Computed values

SrZrAs2 [P6_3/mmc, #194] was studied in r2SCAN+rVV10, where its shear elastic modulus equals 44.7 GPa, its Young's modulus of elasticity equals 112 GPa, its ν equals 0.25, its calculated density equals 5.53 g/cm³, its bulk modulus of elasticity equals 74.1 GPa and its A^U equals 0.19.

Pmc21 InGaN2(100) [wurtzite (11-20)] on F-43m BN(100) was studied in r2SCAN+rVV10, where its work of separation W_sep equals 2.76 J m⁻², its shortest distance across the interface equals 1.44 angstrom and its interfacial dipole shift equals -1.06 eV.

YMg9Au3 [C2/m] was studied in r2SCAN, where its bulk modulus K equals 62 GPa.

Within PBE0, fluorine at the oxygen position (F_O) (6-fold site) in BaNi2Sn2O7 [I4/mmm, #139] (1/14 substitution) (remark: not the ground state; doubtful: the moment doesn't fit the electron count, so bands are partly filled on this k-mesh) is found to have a calculated widest DOS gap near the Fermi level E_F of 1.645 eV, a calculated energy gap between occupied and unoccupied states of 0.000 eV, a net spin magnetization integrated over the cell of 7.75 μB and a highest spin magnetic moment among all atomic sites of 1.702 μB.

KLiPaCl6 [P-31c, #163] was studied in r2SCAN+rVV10, where its formation energy relative to the convex hull equals 10 meV per atom, its cohesive energy equals 4.19 eV per atom, its calculated density equals 3.10 g/cm³ and its formation energy with SOC equals -2.269 eV per atom.

Within r2SCAN+rVV10, Cu3Sn2Sb [P63/mmc] is found to have a shear elastic modulus of 36 GPa and a Young's modulus of elasticity of 96 GPa.

Within r2SCAN+rVV10, a tetragonal BaHfN2(001)/cubic CdTe(100) stack is found to have a work of separation W_sep of 0.82 J m⁻², a shortest distance across the interface of 2.16 angstrom and an interfacial dipole shift of -2.38 eV.

Hf6NiGe2 [P-62m, #189] was studied in optB86b-vdW, where its density of states within about 0.2 eV of the Fermi energy equals 0.934 states/eV per atom.

the Ge/Si0.625Ge0.375 heterojunction, strained to Ge (001) was studied in HSE06 + SOC, where its CBO (Si0.625Ge0.375 relative to Ge) equals -0.459 eV, its VBO (Ge relative to Si0.625Ge0.375) equals 0.346 eV, its calculated band gap E_g of Ge equals 0.716 eV and its calculated band gap E_g of Si0.625Ge0.375 equals 0.602 eV.

Within r2SCAN+rVV10, a rhombohedral NaYS2(0001)/rhombohedral Bi2Se3(0001) stack is found to have a work of separation W_sep of 0.32 J m⁻², a shortest distance across the interface of 3.14 angstrom and an interfacial dipole shift of -1.00 eV.

Within HSE12s+SOC, Pb4SnS3Se2 [Imm2, #44] (remark: doubtful: the gap is so narrow that the bands may be crossed or inverted) is found to have a calculated lowest direct bandgap of 0.034 eV.

Within r2SCAN, Mn2NiAl [I-4m2] is found to have a volume per atom of 12.7 Å3/atom.

Within HSE06 + SOC, electrons in the conduction band of HfZr2Pd4As4 [Pm, #6] is found to have a maximum PF/τ at 300 K of 0.62 ×10¹⁰ W/(m K² s), a maximum PF/τ at 600 K of 2.3 ×10¹⁰ W/(m K² s) and a maximum PF/τ at 900 K of 3.6 ×10¹⁰ W/(m K² s).

A (10-1) slab of SbAs3Se6 [P2_1/m, #11] (top layer Se, then As, Se and As, from the bulk band edges) was studied in HSE06, where its surface electron affinity χ equals 4.38 eV.

Within r2SCAN, BaSn2O3 [C2/c, #15] is found to have a m_h* (harmonic average over directions) of 0.731 m0.

a β-Mo2N(001)/cubic InAs(100) stack was studied in r2SCAN+rVV10, where its shortest distance across the interface equals 2.62 angstrom and its interfacial dipole shift equals -1.81 eV.